We ran r²SCAN+rVV10 on monoclinic Sc2PuI6 (space group C2/m, monoclinic) and found that its effective mass of holes in the a direction is 0.83 m0 and its b-axis hole mass mh,b is 1.4 m0.